Calculated properties

r2SCAN meta-GGA gives trigonal Ge2Te3 (space group P-31m) a heat of formation of -0.03 eV atom⁻¹.
r2SCAN+rVV10 gives a sheet of Sn2Te2Se (space group R-3m) (2 layers) (remark: doubtful: the k-mesh, or the interpolation on it, may be too coarse) an electronic density of states near the Fermi level (within about 0.2 eV) of 0.423 states/eV per atom.